| compound | space group | theory | result |
|---|---|---|---|
| Ge2TeS2 | Cc | r2SCAN+rVV10 | gap slope with pressure -597 meV/GPa; calculated gap slope with log volume 2.91 eV; calculated least direct gap slope with log volume 1.63 eV; hydrostatic bulk modulus 4.9 GPa |
| V2TiMoS8 | Pmm2 | HSE06+D3(BJ) | density of states within about 0.4 eV of the Fermi level 0.164 states/eV per atom; spin polarisation near the Fermi level 14.15 %; largest spin moment on one atom 0.977 μB |
| USCl9 | P212121 | r2SCAN+rVV10 | net moment 0.00 μB per atom |
| BiSb3O9 | P21/m | r2SCAN | energy above hull 2 meV/atom; cohesive energy 4.19 eV/atom; density 7.22 g/cm³; formation energy with spin-orbit coupling -1.408 eV/atom |
| Sr8Cu2Au | C2/m | r2SCAN | states at the Fermi level 0.74 per eV per atom |
| La2MgCoTe | P4/mmm | r2SCAN+rVV10 | field gradient Vzz (Te) 5.95 ×10²¹ V/m²; field gradient's asymmetry (Te) 0.00 |
| Ba2Pd4GaSn3 | P-4m2 | r2SCAN | states at Fermi level with spin-orbit coupling 0.64 per eV per atom |
| hexagonal perovskite BaNiO3 | - | r2SCAN+U | calculated least direct gap 2.00 eV |